compound  space group  theory  result
AlCoO₆Pr₂  R-3, No. 148  r²SCAN, quasi-harmonic to first order  mean linear thermal expansion at 300 K by r2SCAN 7.6 10⁻⁶/K; mean linear thermal expansion from 300 to 1000 K by r2SCAN 9.1 10⁻⁶/K; mean Grüneisen parameter at 300 K by r2SCAN 1.58; thermal pressure coefficient at 300 K by r2SCAN 4.57 MPa/K
BiO₄Sb  P2/c, No. 13  r²SCAN  formation energy -1.4 eV per atom